NaLi2TlF6 (R3)
functional: DFT-r2SCAN
average Bader charge of Na: 0.91 e
average Bader charge of Li: 0.92 e
average Bader charge of Tl: 1.92 e
average Bader charge of F: -0.78 e